compound; symmetry; theory; result
AgRu2(P2O7)2; P-1; r2SCAN meta-GGA; "average Bader charge of Ag 0.77 e; average Bader charge of Ru 1.90 e; average Bader charge of P 3.88 e; average Bader charge of O -1.43 e"
MgPd4Al3; P4/mmm; r2SCAN meta-GGA; "average Bader charge of Mg 1.61 e; average Bader charge of Pd -1.69 e; average Bader charge of Al 1.72 e"
La3Cu4Zn4; Immm; r2SCAN meta-GGA; "average Bader charge of La 1.34 e; average Bader charge of Cu -0.72 e; average Bader charge of Zn -0.29 e"
SrLaPtAu; Amm2; r2SCAN meta-GGA; "average Bader charge of Sr 1.35 e; average Bader charge of La 1.51 e; average Bader charge of Pt -1.56 e; average Bader charge of Au -1.30 e"
Li3AlF6; Pna21; r2SCAN meta-GGA; "average Bader charge of Li 0.92 e; average Bader charge of Al 2.64 e; average Bader charge of F -0.90 e"
Rb3Sc(OH)6; R-3c; r2SCAN meta-GGA; "average Bader charge of Rb 0.87 e; average Bader charge of Sc 2.15 e; average Bader charge of O -1.30 e; average Bader charge of H 0.51 e"
Hf2ZnAl2; C2/m; r2SCAN meta-GGA; "average Bader charge of Hf 1.17 e; average Bader charge of Zn -1.88 e; average Bader charge of Al -0.23 e"
Zr2ZnP; P2_1/m; r2SCAN meta-GGA; "average Bader charge of Zr 1.36 e; average Bader charge of Zn -0.98 e; average Bader charge of P -1.75 e"
Na2S2O7; P-1; r2SCAN meta-GGA; "average Bader charge of Na 0.91 e; average Bader charge of S 3.99 e; average Bader charge of O -1.40 e"
NiFe2Te2; Ibam; r2SCAN+rVV10; "average Bader charge of Ni -0.15 e; average Bader charge of Fe 0.49 e; average Bader charge of Te -0.42 e"
YGeF7; P2_1/c; r2SCAN meta-GGA; "average Bader charge of Y 2.46 e; average Bader charge of Ge 2.84 e; average Bader charge of F -0.76 e"
PrCo2As2; I4/mmm; r2SCAN meta-GGA; "average Bader charge of Pr 1.56 e; average Bader charge of Co -0.01 e; average Bader charge of As -0.77 e"
double perovskite La2MgTiO6; -; r2SCAN meta-GGA; "average Bader charge of La 2.15 e; average Bader charge of Mg 1.75 e; average Bader charge of Ti 2.32 e; average Bader charge of O -1.39 e"
NaRh6Si4; P-6m2; r2SCAN meta-GGA; "average Bader charge of Na 0.82 e; average Bader charge of Rh -0.68 e; average Bader charge of Si 0.81 e"
CeFe4Sb12; Im-3; r2SCAN meta-GGA; "average Bader charge of Ce 1.47 e; average Bader charge of Fe -0.09 e; average Bader charge of Sb -0.09 e"
MgHf2Pd9; P4/mmm; r2SCAN meta-GGA; "average Bader charge of Mg 1.60 e; average Bader charge of Hf 1.85 e; average Bader charge of Pd -0.59 e"
Sc4Ni3Cu2; C2/m; r2SCAN meta-GGA; "average Bader charge of Sc 1.47 e; average Bader charge of Ni -1.30 e; average Bader charge of Cu -0.98 e"
TiMoIr6; P-6m2; r2SCAN meta-GGA; "average Bader charge of Ti 1.63 e; average Bader charge of Mo 1.21 e; average Bader charge of Ir -0.47 e"
C8H13NO7; P-1; r2SCAN+rVV10; "average Bader charge of C 0.73 e; average Bader charge of H 0.30 e; average Bader charge of O -1.24 e; average Bader charge of N -1.14 e"
CaInSnBi; Pmmm; r2SCAN+rVV10; "average Bader charge of Ca 1.34 e; average Bader charge of In -0.15 e; average Bader charge of Sn -0.46 e; average Bader charge of Bi -0.74 e"
La3PdPt3; Imm2; r2SCAN meta-GGA; "average Bader charge of La 1.56 e; average Bader charge of Pd -0.78 e; average Bader charge of Pt -1.31 e"
KLi4Ag3F12; Im-3; r2SCAN meta-GGA; "average Bader charge of K 0.89 e; average Bader charge of Li 0.92 e; average Bader charge of Ag 1.33 e; average Bader charge of F -0.71 e"
Sc2Co2Ge; C2/c; r2SCAN meta-GGA; "average Bader charge of Sc 1.51 e; average Bader charge of Co -1.03 e; average Bader charge of Ge -0.95 e"
Ni2RhTe6; P-31m; r2SCAN+rVV10; "average Bader charge of Ni 0.07 e; average Bader charge of Rh -0.23 e; average Bader charge of Te 0.01 e"
Ba4Pd2Zn; Cm; r2SCAN meta-GGA; "average Bader charge of Ba 0.99 e; average Bader charge of Pd -1.46 e; average Bader charge of Zn -1.05 e"
Rb5SbO4Cl2; Amm2; r2SCAN+rVV10; "average Bader charge of Rb 0.85 e; average Bader charge of Sb 2.73 e; average Bader charge of O -1.32 e; average Bader charge of Cl -0.84 e"
RbScI4; C2/c; r2SCAN+rVV10; "average Bader charge of Rb 0.85 e; average Bader charge of Sc 1.81 e; average Bader charge of I -0.67 e"
FeRh2B; Pnma; r2SCAN meta-GGA; "average Bader charge of Fe 0.73 e; average Bader charge of Rh -0.31 e; average Bader charge of B -0.10 e"
Hf2Ti4Sn3N3; C2/c; r2SCAN meta-GGA; "average Bader charge of Hf 1.63 e; average Bader charge of Ti 1.40 e; average Bader charge of Sn -0.97 e; average Bader charge of N -1.98 e"
AuNpN; P4/nmm; r2SCAN meta-GGA; "average Bader charge of Au -0.59 e; average Bader charge of Np 2.05 e; average Bader charge of N -1.46 e"
Y5SeS5; C2/m; r2SCAN meta-GGA; "average Bader charge of Y 1.84 e; average Bader charge of Se -1.64 e; average Bader charge of S -1.51 e"
BaSr4Ca5; P4/mmm; r2SCAN meta-GGA; "average Bader charge of Ba 0.58 e; average Bader charge of Sr 0.77 e; average Bader charge of Ca -0.73 e"